DFT results

r2SCAN predicts that La3C3Cl2 [P21/c] has a cell volume V of 682.6 Å³, a number of atoms in the cell of 32 and a volume per atom of 21.33 Å³. N12 gives sodium tetraiodoaluminate (NaAlI4) [I-4, no. 82] a cell volume V of 677.5 Å³ and a number of formula units Z of 2. r2SCAN predicts that Ti3Ru3IrPt2Sn3 [Imm2] has a cell volume V (24 atoms) of 378.8 Å³. r2SCAN predicts that Cs3K2AuBi2 [C2/m, no. 12] has a cell volume V of 693.5 Å³ and a number of formula units Z of 2. r2SCAN+U gives strontium molybdate(IV) (SrMoO3) [P-1, no. 2] a cell volume V of 128.5 Å³ and a number of formula units Z of 2. r2SCAN predicts that RbTe2O6 [C2/m, no. 12] has a cell volume V (72 atoms) of 1077 Å³. r2SCAN+rVV10 predicts that K2AgCdCl5 [Cmc21, no. 36] has a cell volume V (36 atoms) of 916.9 Å³. r2SCAN predicts that Pb3BiNiNb3O13 [Cc] has a cell volume V (84 atoms) of 1185 Å³ and a volume per atom of 14.11 Å³. optPBE-vdW gives Sr2Rh [Fm-3m, no. 225] a cell volume V (Z = 4) of 396.1 Å³. r2SCAN+rVV10 predicts that Ba3GaSb3 [Pnma, no. 62] has a cell volume V of 2143 Å³ and a number of formula units Z of 8. r2SCAN+U gives FeAlIrO6 [P312] a cell volume V of 89.73 Å³ and a number of atoms in the cell of 9. r2SCAN+rVV10 predicts that RhTiTe4 [C2/m, no. 12] has a cell volume V of 319.7 Å³ and a number of formula units Z of 2. vdW-DF-C09 gives PdAu [C2/m] a cell volume V of 126.7 Å³ and a number of atoms in the cell of 8. PBE gives PbTi2SnO6 [Fm-3m, no. 225] a cell volume V (Z = 4) of 495.6 Å³ and a volume per atom of 12.39 Å³. PBEsol predicts that Sr4Mg2SbAs3 [Cm, no. 8] has a cell volume V of 586.9 Å³, a number of formula units Z of 2 and a volume per atom of 29.35 Å³. r2SCAN predicts that Y3BiO6 [Ia-3, no. 206] has a cell volume V of 1237 Å³, a number of formula units Z of 8 and a volume per atom of 15.46 Å³. r2SCAN predicts that SrPd2As2 [I4/mmm, no. 139] has a cell volume V of 199.3 Å³, a number of formula units Z of 2 and a volume per atom of 19.93 Å³. PET-OMAD-S (machine-learned potential) predicts that MgTlAs [P4/nmm, no. 129] has a cell volume V (Z = 2) of 148.0 Å³. r2SCAN+rVV10 predicts that β-Mg3As2 [P-3m1] has a cell volume V (Z = 1) of 105.0 Å³. r2SCAN gives CoNiP [P4/nmm, no. 129] a cell volume V of 63.97 Å³, a number of atoms in the cell of 6 and a volume per atom of 10.66 Å³. PBE gives CuFeSn2O6 [R3] a cell volume V (hexagonal axes, Z = 3) of 359.5 Å³ and a volume per atom of 11.98 Å³. r2SCAN gives HfGa4Al [P21/m] a cell volume V of 207.7 Å³, a number of formula units Z of 2 and a volume per atom of 17.31 Å³. r2SCAN predicts that ordered Hf0.75Ti0.25N [R-3m, no. 166] has a cell volume V (hexagonal axes) of 266.4 Å³ and a number of atoms in the cell of 24. PET-OMAD-S (machine-learned potential) gives B2NP [P-4m2] a cell volume V of 68.23 Å³ and a number of atoms in the cell of 8.